HSE06 gives ErAgSi (P-62m) a relaxation-time-normalized electrical conductivity of the undoped crystal at 300 K of 41 ×10¹⁸ per Ω m s, a relaxation-time-normalized electrical conductivity of the undoped crystal at 600 K of 44 ×10¹⁸ per Ω m s and a relaxation-time-normalized electrical conductivity of the undoped crystal at 900 K of 49 ×10¹⁸ per Ω m s.
r2SCAN + SOC predicts that ordered Mg0.5Cd0.5O (Cm, #8) has a σ/τ (undoped, best-conducting axis, 900 K) of 0.0017 ×10¹⁸ per Ω m s, an intrinsic conductivity per relaxation time σ/τ at 900 K along the second most conductive axis of 0.0014 ×10¹⁸ per Ω m s and an intrinsic conductivity per relaxation time σ/τ at 900 K along the least conductive axis of 0.0012 ×10¹⁸ per Ω m s.
r2SCAN + SOC gives Cd2P3SbSn2 (C2, #5) (remark: The undoped crystal's own electrons and holes change the coefficient by 10 μV/K or more up to 10¹⁸ per cm³ at 600 K and up to 10¹⁹ at 900 K, and the second set's often at heavier doping and lower temperature too. Those values, of which some even have their sign reversed, hang on the gap, and on giving electrons and holes the same relaxation time. r2SCAN usually makes a gap too narrow. HSE06 gives these bands a gap of 0.79 eV) an intrinsic conductivity per relaxation time σ/τ at 300 K along the least conductive axis of 0.00015 ×10¹⁸ per Ω m s, an intrinsic conductivity per relaxation time σ/τ at 600 K along the least conductive axis of 0.033 ×10¹⁸ per Ω m s and an intrinsic conductivity per relaxation time σ/τ at 900 K along the least conductive axis of 0.26 ×10¹⁸ per Ω m s.
r2SCAN + SOC predicts that Co3InS2Sn (R-3m, #166) (remark: The undoped crystal's own electrons and holes change the coefficient by 10 μV/K or more up to 10¹⁹ per cm³ at 300 K, up to 10²⁰ at 600 K and up to 10²¹ at 900 K, and the second set's often at heavier doping and lower temperature too. Those values hang on the gap, and on giving electrons and holes the same relaxation time. r2SCAN usually makes a gap too narrow. HSE06 gives these bands a gap of 0.62 eV) has a σ_a/τ (undoped, 300 K) of 0.055 ×10¹⁸ per Ω m s, a σ_a/τ (undoped, 600 K) of 1.6 ×10¹⁸ per Ω m s, a σ_a/τ (undoped, 900 K) of 5.6 ×10¹⁸ per Ω m s, an intrinsic σ/τ along c at 300 K of 0.13 ×10¹⁸ per Ω m s, an intrinsic σ/τ along c at 600 K of 3.3 ×10¹⁸ per Ω m s and an intrinsic σ/τ along c at 900 K of 10 ×10¹⁸ per Ω m s.
HSE06 + SOC predicts that Li2CdSn (F-43m) has a relaxation-time-normalized electrical conductivity of the undoped crystal at 300 K of 21 ×10¹⁸ per Ω m s, a relaxation-time-normalized electrical conductivity of the undoped crystal at 600 K of 27 ×10¹⁸ per Ω m s and a relaxation-time-normalized electrical conductivity of the undoped crystal at 900 K of 35 ×10¹⁸ per Ω m s.
r2SCAN + SOC gives N2SSe2Y4 (C2/m, #12) a relaxation-time-normalized electrical conductivity of the undoped crystal at 900 K of 0.00014 ×10¹⁸ per Ω m s.
r2SCAN + SOC predicts that Ag2MgSiTe4 (I-42m, #121) (remark: The undoped crystal's own electrons and holes change the coefficient by 10 μV/K or more up to 10¹⁸ per cm³ at 900 K, and the second set's often at heavier doping and lower temperature too. Those values hang on the gap, and on giving electrons and holes the same relaxation time. r2SCAN usually makes a gap too narrow. HSE06 gives these bands a gap of 1.22 eV) has a relaxation-time-normalized electrical conductivity of the undoped crystal at 600 K of 0.00074 ×10¹⁸ per Ω m s and a relaxation-time-normalized electrical conductivity of the undoped crystal at 900 K of 0.025 ×10¹⁸ per Ω m s.
HSE06 + SOC predicts that Cu2LiP2Y (P-3m1, #164) has a σ_a/τ (undoped, 300 K) of 38 ×10¹⁸ per Ω m s, a σ_a/τ (undoped, 600 K) of 39 ×10¹⁸ per Ω m s, a σ_a/τ (undoped, 900 K) of 43 ×10¹⁸ per Ω m s, an intrinsic σ/τ along c at 300 K of 42 ×10¹⁸ per Ω m s, an intrinsic σ/τ along c at 600 K of 43 ×10¹⁸ per Ω m s and an intrinsic σ/τ along c at 900 K of 46 ×10¹⁸ per Ω m s.